1. FeRhNbO<sub>6</sub> in P4<sub>2</sub>nm, tetragonal: HSE06 hybrid DFT computed electronic band gap 1.35 eV
2. Pb<sub>4</sub>As<sub>2</sub>O in I4mm, tetragonal, on the lattice of Ba4As2O: GW (G0W0 from r²SCAN) computed electronic band gap 0.34 eV
3. CoTi(SO<sub>4</sub>)<sub>3</sub> in Cc, monoclinic: r²SCAN+U computed electronic band gap 2.23 eV
4. chalcopyrite CuAlS<sub>2</sub>: HSE06 hybrid DFT computed electronic band gap 3.16 eV [observed: band gap = 3.5 eV (chalcopyrite, direct)]
5. Ca2LaAu2, (101) film, about 8 Å thick (on the ordered crystal's own axes), with Ba for the outermost Ca: HSE06 hybrid DFT computed electronic band gap 0.00 eV
6. LuTaO<sub>4</sub> in I4<sub>1</sub>/a, tetragonal, at 20 GPa: HSE06 hybrid DFT computed electronic band gap 5.89 eV
7. Ca<sub>2</sub>CoIr<sub>3</sub>Ga<sub>4</sub> in P-4m2, tetragonal: r2SCAN meta-GGA computed electronic band gap 0.00 eV
8. BaAg<sub>2</sub>Ge<sub>3</sub> in P6/mmm, hexagonal, on the lattice of BaAg2Sn3: r2SCAN meta-GGA computed electronic band gap 0.00 eV
9. SnO in Pnma: r²SCAN+rVV10 computed electronic band gap 1.75 eV [observed: SnO (P4/nmm): band gap = 0.7 eV]
10. Ti<sub>3</sub>SiC, (001) surface slab, about 12 Å thick (on the ordered crystal's own axes), with Nb for the outermost Ti: HSE06 hybrid DFT computed electronic band gap 0.00 eV
11. CaIn in Pm-3m, cubic: r2SCAN meta-GGA computed electronic band gap 0.00 eV
12. Ba<sub>3</sub>YbRu<sub>2</sub>O<sub>9</sub> in P6<sub>3</sub>/mmc, hexagonal: HSE06 hybrid DFT computed electronic band gap 1.37 eV